Calculated properties

## Ca3(BO3)2 in R-3c
DFT (r2SCAN) results
electronic dielectric constant: 3.01
wavenumber of the lowest optical phonon at the Γ point: 78 cm^-1
ω_max(Γ) with LO–TO splitting: 1370 cm^-1

## K3VO3S in P21/m
DFT (r2SCAN) results
electronic dielectric constant: 2.91
phonon contribution to the static permittivity: 3.99
refractive index n: 1.71
birefringence: 0.104
reflectance in the transparent region below the gap: 0.068
electronic contribution to the polarizability: 15.3 Å³ per formula unit

## lithium vanadyl silicate (Li2VSiO5) in P4/nmm
r²SCAN+U and HSE06 results
electronic dielectric constant: 3.19
phonon contribution to the static permittivity: 8.60
refractive index n: 1.78
birefringence: 0.044
reflectance in the transparent region below the gap: 0.079
electronic contribution to the polarizability: 9.01 Å³ per formula unit

## CaAl2Te4 in P4/nbm
hybrid DFT (HSE06) results
electronic dielectric constant: 7.08
refractive index n: 2.66
birefringence: 0.272
reflectance in the transparent region below the gap: 0.206
electronic contribution to the polarizability: 35.0 Å³ per formula unit

## SrP2 in P21/c
DFT (r2SCAN) results
electronic dielectric constant: 8.49
phonon contribution to the static permittivity: 6.78
refractive index n: 2.91
birefringence: 0.494
reflectance in the transparent region below the gap: 0.239
electronic contribution to the polarizability: 12.5 Å³ per formula unit

## β-magnesium pyrophosphate
hybrid DFT (HSE06) results
electronic dielectric constant: 2.59
refractive index n: 1.61
birefringence: 0.032
reflectance in the transparent region below the gap: 0.055
electronic contribution to the polarizability: 9.72 Å³ per formula unit
experimental value: Mg2P2O7 (P21/c): refractive index = 1.602

## CsSbS6 in P21/c
r²SCAN and r²SCAN+rVV10 results
electronic dielectric constant: 5.15
phonon contribution to the static permittivity: 3.31
refractive index n: 2.27
birefringence: 0.304
reflectance in the transparent region below the gap: 0.151
electronic contribution to the polarizability: 31.6 Å³ per formula unit

## Rb5Fe3O6 in I-42d
hybrid DFT (HSE06) results
electronic dielectric constant: 3.27
refractive index n: 1.81
birefringence: 0.015
reflectance in the transparent region below the gap: 0.083
electronic contribution to the polarizability: 28.6 Å³ per formula unit

## InSe2 in C2/m
r²SCAN and r²SCAN+rVV10 results
electronic dielectric constant: 9.26
phonon contribution to the static permittivity: 4.97
refractive index n: 3.04
birefringence: 0.227
reflectance in the transparent region below the gap: 0.255
electronic contribution to the polarizability: 13.7 Å³ per formula unit

## Rb3MnF7 in P4/mbm
hybrid DFT (HSE06) results
electronic dielectric constant: 2.21
refractive index n: 1.49
birefringence: 0.014
reflectance in the transparent region below the gap: 0.038
electronic contribution to the polarizability: 12.8 Å³ per formula unit

## (NH4)6Sb4(SO4)3F12 in P3
DFT (PBEsol) results
electronic dielectric constant: 2.64

## huanghoite (BaCe(CO3)2F)
hybrid DFT (HSE06) results
electronic dielectric constant: 3.06
refractive index n: 1.75
birefringence: 0.208
reflectance in the transparent region below the gap: 0.074
electronic contribution to the polarizability: 13.8 Å³ per formula unit
experimental value: refractive index = 1.603 (huanghoite, at 589 nm, along c)